When Fe<sub>3</sub>CoPd<sub>3</sub> (I4mm) is calculated with DFT-r2SCAN (remark: another spin order may be lower), the net moment is 11.78 μB/formula unit.
We ran DFT-r2SCAN on Cu2PtO5 (C2/c) and found that its net moment is 0.00 μB/formula unit.
We ran DFT-r2SCAN on Ti<sub>5</sub>CuAu<sub>2</sub> (P4/mmm) (remark: the magnetic order is undecided) and found that its net moment is 0.00 μB/formula unit.
When ilmenite silver bismuthate is calculated with DFT-r2SCAN, the net moment is 0.00 μB/formula unit.
When Mg<sub>2</sub>HgS<sub>2</sub>Br<sub>2</sub> (C2/m) is calculated with DFT-HSE06, the net moment is 0.00 μB/formula unit.
We ran DFT-r2SCAN on CeMo<sub>6</sub>S<sub>8</sub> (R-3) and found that its net moment is 0.00 μB/formula unit.
We ran r²SCAN+U+rVV10 on SnTe<sub>5</sub> (P2/m) and found that its net moment is 0.00 μB/formula unit.
We ran r²SCAN+rVV10 on CdZnAs<sub>4</sub> (F222) and found that its net moment is 0.00 μB/formula unit.
When CrMnRh<sub>6</sub> (P4/mmm) is calculated with DFT-PBEsol (remark: other calculations of this phase find no net moment), the net moment is 3.42 μB/formula unit.
When KCeGeSe4 (P21) is calculated with DFT-r2SCAN, the net moment is 1.00 μB/formula unit.
When NaSr<sub>2</sub>SbS<sub>4</sub> (Cm) is calculated with r²SCAN+rVV10, the net moment is 0.00 μB/formula unit.
We ran r²SCAN+D4 on TiS5 (Cmcm) and found that its net moment is 0.00 μB/formula unit.
We ran DFT-PBEsol on YGe<sub>2</sub> (I4<sub>1</sub>/amd) and found that its net moment is 0.00 μB/formula unit.
When Sr6AlMo3O14 (C2) is calculated with r²SCAN+U, the net moment is 0.00 μB/formula unit.
We ran DFT-r2SCAN on Co<sub>3</sub>MoN<sub>4</sub> (Pmn2<sub>1</sub>) and found that its net moment is 0.00 μB/formula unit.
When FeRhIr4 (Cmmm) is calculated with DFT-r2SCAN, the net moment is 0.00 μB/formula unit.
When CsCr<sub>5</sub>Te<sub>2</sub>S<sub>6</sub> (C2/m) is calculated with DFT-PBE, the net moment is 0.00 μB/formula unit.
We ran DFT-r2SCAN on CaFe5As3 (P21/m) and found that its net moment is 3.62 μB/formula unit.
We ran DFT-r2SCAN on PbTiTeO<sub>6</sub> (P312) and found that its net moment is 0.00 μB/formula unit.
We ran r²SCAN+rVV10 on ScVAsSe<sub>2</sub> (P2/m) (remark: the magnetic order is undecided) and found that its net moment is 0.00 μB/formula unit.
When α-chromic oxide is calculated with r²SCAN+U (remark: in its own antiferromagnetic order), the net moment is 0.00 μB/formula unit.
When YBiTeI (R-3m) is calculated with r²SCAN+rVV10, the net moment is 0.00 μB/formula unit.
When Th<sub>2</sub>Se<sub>4</sub>SCl (Pmm2) is calculated with r²SCAN+rVV10, the net moment is 0.00 μB/formula unit.
When ScMoB<sub>4</sub> (Pmma) is calculated with DFT-r2SCAN, the net moment is 0.00 μB/formula unit.
When HfZrIr<sub>2</sub>Co<sub>2</sub>In<sub>2</sub> (P-4m2) is calculated with LDA (VWN) (remark: another spin order may be lower), the net moment is 1.67 μB/formula unit.
We ran DFT-r2SCAN on MgNiO3 (R-3) and found that its net moment is 0.00 μB/formula unit.
We ran DFT-PBE on dicesium selenide (P4<sub>2</sub>/mnm) and found that its net moment is 0.00 μB/formula unit.
We ran r²SCAN+rVV10 on Sb2Se5 (P21) and found that its net moment is 0.00 μB/formula unit.
When Mn2RuIn (F-43m) is calculated with DFT (LDA) (remark: another spin order may be lower), the net moment is 1.07 μB/formula unit.
When EuPd<sub>2</sub>PAs (P4mm) is calculated with DFT-PBE (remark: another spin order may be lower), the net moment is 6.80 μB/formula unit.
When RhCu (P4/mmm) is calculated with DFT-HSE06 (remark: another spin order may be lower), the net moment is 1.24 μB/formula unit.
We ran DFT-r2SCAN on Sr3NiPd8 (R3m) (remark: the magnetic order is undecided) and found that its net moment is 1.61 μB/formula unit.